Calculated properties

Cs₂CO₃ (cesium carbonate) [No. 62] was studied in r2SCAN meta-GGA, where its volume of the unit cell equals 524.9 Å³ and its number of formula units Z equals 4.